With r²SCAN, we obtain for Ni<sub>8</sub>AlSi<sub>2</sub> [#71] a L* (CIELAB colour) of 84, a CIELAB a* of -2, a b* value of 12 and a C* (CIELAB color) of 12.

With r²SCAN with HSE06 band edges, we obtain for an interstitial H atom (H<sub>i</sub>) in Ba<sub>6</sub>SrZr(BO<sub>3</sub>)<sub>6</sub> [#148] (growth conditions most conducive to defect formation) a defect formation energy at the valence band maximum (q = +1) of -1.52 eV and a defect formation energy at the valence band maximum (q = -1) of 5.36 eV.

Calculations on PbLa<sub>2</sub>S<sub>4</sub> [#122] with r²SCAN yield an average Bader volume of Pb of 22.8 Å3, an average Bader volume of La of 20.7 Å3 and an average Bader volume of S of 26.8 Å3.

Calculations on Gd on Ag's site in AgGeSiP3 [Cm] (in the growth that favours it most) with r²SCAN with HSE06 band edges (remark: further charges may be stable) yield a defect formation energy at the valence band maximum (q = +2) of 2.72 eV and a defect formation energy at the valence band maximum (q = 0) of 2.55 eV.

Calculations on a vacancy on the Si sublattice (V<sub>Si</sub>) in Ho<sub>2</sub>Si<sub>4</sub>CN<sub>6</sub> [#14] (Wyckoff position 4e at (0.18, 0.23, 0.66)) with r²SCAN with HSE06 band edges (remark: further charges may be stable) yield a ZPL of the conduction-band-to-defect transition (initial charge state -2) of 2.35 eV, an E<sub>rel</sub> (e⁻ capture at q = -2) of 0.77 eV, an average phonon energy ⟨ħω⟩ for electron trapping at a defect of charge -2 of 59 meV, a HR factor S, lower limit (e⁻ capture, charge state -2) of 13.0, a classical nonradiative multiphonon (NMP) barrier for electron capture in charge state -2 of 0.82 eV and a vertical emission energy for radiative electron capture by the -2 state of 1.59 eV.

With r²SCAN+rVV10, we obtain for a film of Te<sub>2</sub>O<sub>5</sub>(100) on TeO<sub>2</sub>(100) a work per unit area to separate the interface into two free surfaces of 0.996 J/m², a minimum interfacial distance of 1.94 Å and an interface dipole barrier of 1.98 eV.

With r²SCAN, we obtain for Mg<sub>3</sub>PdPt [#63] a 4d orbital population per Pd atom (occupied states) of 9.7, a mean energy of the filled palladium 4d states measured from the Fermi level of -3.18 eV, a 5d orbital population per Pt atom (occupied states) of 9.5 and a mean energy of the filled platinum 5d states measured from the Fermi level of -3.32 eV.

Calculations on K<sub>2</sub>V<sub>3</sub>Br<sub>8</sub> [#12] with r²SCAN+U+rVV10 yield a mean atomic volume of 30.2 Å3/atom.

With r²SCAN, we obtain for Sr<sub>4</sub>Cu<sub>3</sub>Mn<sub>2</sub>O<sub>4</sub>Se<sub>4</sub> [#21] a net magnetization of 0.00 μ_B/atom.

With r²SCAN, we obtain for RhAuIn<sub>2</sub> [#123] a N(E<sub>F</sub>) including spin-orbit coupling of 0.47 per eV per atom.

With HSE, we obtain for O at a substitutional site (O<sub>C</sub>) in cubic diamond (C) (remark: another spin is within 0.1 eV) a magnetic moment (q = 0) of 0 μB.

Calculations on CsEuSiS<sub>4</sub> [#19] with r²SCAN+rVV10 yield a NN Si–S separation of 2.10 Å, a NN Eu–S separation of 2.83 Å and a NN Cs–S separation of 3.45 Å.